[DFT (r2SCAN)] Ag4LaSb2 (No. 166), no spin: density = 8.46 g/cm3, cohesive energy per atom = 3.34 eV atom⁻¹, DOS at E_F = 0.17 per eV per atom